compound, space group, case, theory, result
CePa2Pu3N6 (cerium protactinium plutonium nitride), C2/m, -, DFT (r2SCAN), magnetic moment 1.3 μ_B/atom
Sc2AsS, R-3m, -, DFT (r2SCAN), T_c using a Morel–Anderson pseudopotential μ* of 0.10 0.22 K; T_c using a Morel–Anderson pseudopotential μ* of 0.16 0.00 K
Y3Mg2AgAu2In, Amm2, -, DFT (r2SCAN), hyperbolic window width 0.00 eV; average imaginary part of the interband relative permittivity (800–2500 nm) 31
SnRuIrO6, P42nm, -, DFT (r2SCAN), m_e* 3.80 mₑ
C18H26N4O12Zn, P-1, -, r²SCAN+rVV10, ∂E_g/∂p 0.7 meV/GPa; calculated bandgap volume deformation potential α_V -0.01 eV; calculated slope of the minimum direct gap vs. ln(V/V_0) 0.03 eV; B 21.5 GPa
Sc2Ir5GeSi2, P4/mbm, 193Ir Mössbauer spectrum, DFT (r2SCAN), ⟨δ⟩ relative to Ir metal -0.11 mm/s
RbAtBr2, R-3m, -, hybrid DFT (HSE06), calculated band gap 2.7 eV
Al-Cd compound AlCd, P-6m2, 3/3 SL, hybrid DFT (HSE06), atomic volume 20 Å^3/atom
MgNiRhSb (magnesium nickel rhodium antimonide), F-43m, -, hybrid DFT (HSE06), calculated band gap 0.0 eV
C21H16FN, P-1, -, r²SCAN+rVV10, energy above the ground-state hull 197 meV per atom; atomisation energy per atom 5.31 eV per atom; ρ 1.37 g cm⁻³
Ba-Pd-Sn compound BaPd4Sn2, I4/mcm, (310) slab, DFT (r2SCAN), E_vac − E_F 3.7 eV
Al(111) on LiCl(110) (rock salt structure), -, -, r²SCAN+rVV10, interfacial distance 2.93 Å